Computed values

a-Zr₃₃.₃₃O₆₆.₆₇, Ti interstitial defect (Tiᵢ), average over sites | HSE06 hybrid DFT (remark: this method missed its lab check; a learned potential made the glass; only 2 of 6 sites gave a value) | vertical defect level above Ev, charge state 0 to +1 3.79 eV | vertical transition level (0 → +1), depth below the conduction band minimum 1.43 eV
a-Ge₃₃.₃₃O₆₆.₆₇, P replacing Ge (P_Ge), average over sites | HSE06 hybrid DFT (remark: this method missed its lab check; a learned potential made the glass; only 1 of 6 sites gave a value) | vertical defect level above Ev, charge state -1 to 0 2.19 eV | vertical transition level (-1 → 0), depth below the conduction band minimum 2.96 eV
a-Si₃₃.₃₃O₆₆.₆₇, Cl replacing O (Cl_O), average over sites | HSE06 hybrid DFT (remark: this method missed its lab check; a learned potential made the glass; HSE06 spreads holes too much in silica; only 1 of 6 sites gave a value) | vertical defect level above Ev, charge state +1 to 0 7.32 eV | vertical transition level (+1 → 0), depth below the conduction band minimum 0.17 eV
amorphous LaAlO3, interstitial C, mean over sites | HSE06 hybrid DFT (remark: this method missed its lab check; a learned potential made the glass) | vertical defect level above Ev, charge state +3 to +4 0.79 eV | vertical transition level (+3 → +4), depth below the conduction band minimum 4.48 eV | vertical defect level above Ev, charge state +3 to +2 4.73 eV | vertical transition level (+3 → +2), depth below the conduction band minimum 0.53 eV | vertical defect level above Ev, charge state +2 to +1 4.93 eV | vertical transition level (+2 → +1), depth below the conduction band minimum 0.33 eV
a-Si₄₂.₈₆N₅₇.₁₄, Ba replacing Si (Ba_Si), average over sites | HSE06 hybrid DFT (remark: this method missed its lab check in oxides; a learned potential made the glass) | vertical defect level above Ev, charge state -1 to -2 2.85 eV | vertical transition level (-1 → -2), depth below the conduction band minimum 1.36 eV
a-Ta₂₈.₅₇O₇₁.₄₃, O vacancy (V_O), average over sites | HSE06 hybrid DFT (remark: this method missed its lab check; a learned potential made the glass; only 1 of 12 sites gave a value) | vertical defect level above Ev, charge state 0 to -1 4.95 eV | vertical transition level (0 → -1), depth below the conduction band minimum -0.10 eV
a-Al₂₅Si₁₂.₅O₆₂.₅, Ag interstitial defect (Agᵢ), average over sites | HSE06 hybrid DFT (remark: this method missed its lab check; a learned potential made the glass; HSE06 spreads holes too much in silica; only 3 of 6 sites gave a value) | vertical defect level above Ev, charge state +2 to +1 1.52 eV | vertical transition level (+2 → +1), depth below the conduction band minimum 4.15 eV
a-Si₄₀N₄₀O₂₀, Fe interstitial defect (Feᵢ), average over sites | HSE06 hybrid DFT (remark: this method missed its lab check in oxides; a learned potential made the glass) | vertical defect level above Ev, charge state +2 to +1 2.74 eV | vertical transition level (+2 → +1), depth below the conduction band minimum 1.95 eV | vertical defect level above Ev, charge state +1 to 0 3.68 eV | vertical transition level (+1 → 0), depth below the conduction band minimum 0.97 eV | vertical defect level above Ev, charge state 0 to +1 0.76 eV | vertical transition level (0 → +1), depth below the conduction band minimum 3.92 eV